Computed values

Formula & Space group & Theory & Remark & Result \\
\hline
B2 CsCl & - & PET-OMAD-S (machine-learned potential) & - & volume of the unit cell (Z = 1) 67.08 Å³; volume per atom 33.54 Å³ \\
B1 Sn1 Th3 & Pm$\bar{3}$m, No. 221 & r2SCAN+rVV10 & - & unit cell volume (5 atoms) 137.4 Å³; volume per atom 27.48 Å³ \\
trirutile-type MgTa$_2$O$_6$ & - & r2SCAN meta-GGA & - & unit cell volume (18 atoms) 204.8 Å³ \\
Ni1 Pt2 Ru1 & Fm$\bar{3}$m, No. 225 & PET-OMat-S (machine-learned potential) & - & unit cell volume 231.0 Å³; number of atoms in the cell 16; volume per atom 14.44 Å³ \\
Ag2 P1 S6 Sb1 & Cm, No. 8 & r2SCAN meta-GGA & - & unit cell volume 469.1 Å³; number of formula units Z 2; volume per atom 23.45 Å³ \\
K2 S3 Sb1 Se2 V1 & Pm, No. 6 & r2SCAN+rVV10 & - & unit-cell volume 518.8 Å³; number of atoms in the cell 18 \\
Pr1 S3 Tl3 & P2$_1$/m, No. 11 & HSE06 hybrid DFT & - & unit cell volume (Z = 2) 455.1 Å³ \\
Hf2ZrNiPd3As4 & Pm & r2SCAN meta-GGA & - & unit-cell volume 193.2 Å³; number of atoms in the cell 11 \\
kesterite Ag$_2$ZnSiSe$_4$ & - & r2SCAN meta-GGA & - & unit cell volume 385.6 Å³; number of formula units Z 2 \\
Br12 Cs4 In1 Nb1 & R$\bar{3}$m, No. 166 & optB88-vdW & - & cell volume V (hexagonal axes) 1910 Å³; number of atoms in the cell 54 \\
Li2 Sn1 Te2 & Pnma, No. 62 & r2SCAN+rVV10 & - & unit cell volume 542.4 Å³; number of formula units Z 4 \\
Mg5 S1 Te4 & R3m, No. 160 & SevenNet-l3i5 (machine-learned potential) & - & unit cell volume (hexagonal axes) 960.6 Å³; number of formula units Z 3 \\
Sn1 U1 & P6$_3$/mmc, No. 194 & r2SCAN meta-GGA & doubtful: it relaxed to a cell whose proportions differ from the given one's by over 8% & conventional cell volume 125.2 Å³; number of formula units Z 2; volume per atom 31.30 Å³ \\
PdNiSi2 & P21/m & SevenNet-0 (machine-learned potential) & - & volume of the unit cell (8 atoms) 109.9 Å³ \\
Ca1 Se2 & Pnnm, No. 58 & DFT (PBE) & - & volume of the conventional unit cell 178.0 Å³; number of atoms in the cell 6; volume per atom 29.67 Å³ \\
Co8 W1 & I4/mmm, No. 139 & HSE06 hybrid DFT & - & conventional cell volume (Z = 2) 220.4 Å³ \\
Ni2 O4 Ti1 & Fd$\bar{3}$m, No. 227 & PET-OMat-S (machine-learned potential) & - & volume of the unit cell (56 atoms) 595.5 Å³; volume per atom 10.63 Å³ \\
CaF2-type PtAl$_2$ & - & DFT (PBE) & - & unit cell volume (12 atoms) 210.1 Å³ \\
YHfN2 & P4/mmm & PET-OMat-S (machine-learned potential) & - & volume of the unit cell 51.91 Å³; number of atoms in the cell 4 \\
GaAl5 & P-6m2 & SevenNet-l3i5 (machine-learned potential) & - & volume of the unit cell (6 atoms) 101.0 Å³ \\
As1 Ga6 N2 P3 & P3m1, No. 156 & r2SCAN meta-GGA & - & unit cell volume 210.7 Å³; number of formula units Z 1; volume per atom 17.56 Å³ \\
Ag1 In1 Pd1 Zn1 & F$\bar{4}$3m, No. 216 & r2SCAN meta-GGA & - & cell volume V (16 atoms) 265.4 Å³ \\
Al2 Se1 Si1 & I$\bar{4}$2d, No. 122 & MACE-MPA-0 (machine-learned potential) & - & conventional cell volume (16 atoms) 375.7 Å³ \\
Al1 Mn1 Pt2 & P4/mmm, No. 123 & r2SCAN meta-GGA & - & unit-cell volume (4 atoms) 58.00 Å³ \\